First-principles data

[r²SCAN] Hf16Ti6IrAsO48 (space group Cmmm): magnetic moment = 0.0 μB/atom
[r²SCAN] Mg2SiO4 (space group P-3m1), evaluated at temperature T = 300 K: frequency below which heat is carried in 100 nm grains (50%) = 150 cm-1, frequency below which heat is carried in 100 nm grains (90%) = 341 cm-1
[r²SCAN] RhPd2Cu5 (space group I4/mmm): reflectance (450 nm) = 59 %, reflectance (550 nm) = 63 %, reflectance (633 nm) = 65 %, reflectance (650 nm) = 66 %
[r2SCAN+rVV10 with HSE06 band edges] I-42d CuPN2(101) on F-43m CuI(110): valence offset (film less substrate) = -0.675 eV, conduction offset (film less substrate) = 0.0580 eV
[r²SCAN] LaAlO3 (space group Cmcm), evaluated at temperature T = 600 K: median free path (heat carriers) = 19 nm, median speed (heat carriers) = 3.1 km/s, median lifetime (heat carriers) = 4.7 ps
[r2SCAN with HSE06 band edges] SnS2 (space group Fd-3m), Al_Sn center, Δμ at the growth limit of lowest defect ΔHf: formation energy with Fermi level at valence band top (charge +1) = 0.68 eV, formation energy with Fermi level at valence band top (charge 0) = 1.18 eV, formation energy with Fermi level at valence band top (charge -1) = 1.89 eV
[r2SCAN with spin–orbit coupling] CuGaTeSe (space group Cc), electrons (remark: The undoped crystal's own electrons and holes change the coefficient by 10 μV/K or more up to 10¹⁸ per cm³ at 900 K, and the second set's often at heavier doping and lower temperature too. Those values hang on the gap, and on giving electrons and holes the same relaxation time. r2SCAN usually makes a gap too narrow. HSE06 gives these bands a gap of 1.26 eV): highest power factor over relaxation time (300 K) = 5.7 ×10¹⁰ W/(m K² s), highest power factor over relaxation time (600 K) = 22 ×10¹⁰ W/(m K² s), highest power factor over relaxation time (900 K) = 45 ×10¹⁰ W/(m K² s)
[HSE06 with spin–orbit coupling] InxGa1−xP (x = 0.5625)–AlxGa1−xAs (x = 0.0625) heterointerface, coherently strained to (001)-oriented In0.5625Ga0.4375P: electron barrier from the first layer into the second = -0.087 eV, hole barrier from the first layer into the second = -0.442 eV, computed first layer's gap = 1.816 eV, computed second layer's gap = 1.287 eV
[HSE06] Y4AsSb3 (space group Cmmm): volume = 28 Å³/atom
[r2SCAN+U] Ca2La2CuTi3O12 (space group P4/mmm): volume = 12 Å³/atom
[r²SCAN] Ni2RuIr (space group I-4m2): field gradient's asymmetry (Ru) = 0.00
[LDA] Cs3RbCu2P2 (space group Pm), -3.6% biaxial (100) strain at constant perpendicular cell length: computed smallest direct gap = 0.933 eV
[r²SCAN] ScFe4Al (space group F-43m): site moments (Sc) = -0.46 μB, site moments (Fe) = 2.46 μB, site moments (Al) = -0.17 μB
[r²SCAN] MgCu2 (space group P6_3/mmc): interband ε2 (3 eV) = 6.0, interband ε2 (5 eV) = 4.2
[CHGNet 0.3.0 (machine-learned potential)] NiNb2O6 (space group C2/m): lowest optical phonon at the zone centre (negative if imaginary) = 67.52 cm⁻¹
[r2SCAN+rVV10] P41212 SiO2(100) on Pnma SrIn2O4(001): shortest distance across = 1.65 Å